DFT results

Ru4IrCo [P3m1] / PBEsol+DMFT / electronic heat capacity coefficient γ: 24.780 mJ/(mol K²)